Computed values

Calculations on a nitrogen interstitial defect (N_i) in tetragonal Al8Ge (I4/mmm) with r2SCAN yield a volume that one added N atom takes up of 12.3 Å³ and a change of the cell's net moment with one N atom added of 0.00 μB.

Calculations on a Li2Te(110)/BaS(100) heterostructure, lattice match 2 with r²SCAN+rVV10 with HSE06 band edges yield a valence offset (film less substrate) of 0.372 eV and a conduction offset (film less substrate) of 0.226 eV.

With PBEsol, we obtain for tetragonal RbK2TeH (P4/mmm) a static dielectric constant of 12.

Calculations on tetragonal YRu2GeSi (I4mm) ((001) in-plane biaxial strain of +3%) with HSE12+SOC yield a volume of 17 Å³/atom.

With r2SCAN, we obtain for DyOF (R-3m) a rms displacement along one axis at 298 K (Dy) of 0.062 Å, a rms displacement along one axis at 298 K (O) of 0.072 Å and a rms displacement along one axis at 298 K (F) of 0.086 Å.

With r2SCAN, we obtain for rhombohedral Ti2In2N (R-3m) a bulk modulus of 114 GPa.

Calculations on La2NiAu3 (Pmm2) with r2SCAN yield a colour CIELAB (L*) of 75, a colour CIELAB (a*) of 3, a colour CIELAB (b*) of -1 and a colour CIELAB (C*) of 3.

Calculations on rhombohedral ZnIn2SnO6 (R3) with r2SCAN yield a density of 7.03 g/cm³, an energy above competing phases of 41 meV/atom and a cohesive energy of 4.43 eV/atom.

With r2SCAN, we obtain for MgAuIn (P-62m) a mean Bader charge (Mg) of 1.59 e, a mean Bader charge (Au) of -1.69 e and a mean Bader charge (In) of 0.10 e.

Calculations on hexagonal Mg5CdO6 (P-6m2) (same cell size and shape as Mg5ZnO6) with HSE06 yield a mean distance to the nearest neighbour of 2.009 Å and a mean distance from the Cd site to its 5 nearest neighbours of 2.126 Å.

With HSE06 with spin–orbit coupling, we obtain for holes in orthorhombic AgInZrS4 (Imma) a Seebeck coefficient at 300 K (doping 1e+18 per cm³) of 600 μV/K, a Seebeck coefficient at 300 K (doping 1e+19 per cm³) of 407 μV/K, a Seebeck coefficient at 300 K (doping 1e+20 per cm³) of 240 μV/K and a Seebeck coefficient at 300 K (doping 1e+21 per cm³) of 96 μV/K.

With HSE06 with spin–orbit coupling, we obtain for electrons in triclinic TaSbF10 (P-1) a Seebeck coefficient at 600 K (doping 1e+18 per cm³) of -612 μV/K, a Seebeck coefficient at 600 K (doping 1e+19 per cm³) of -414 μV/K, a Seebeck coefficient at 600 K (doping 1e+20 per cm³) of -222 μV/K and a Seebeck coefficient at 600 K (doping 1e+21 per cm³) of -59 μV/K.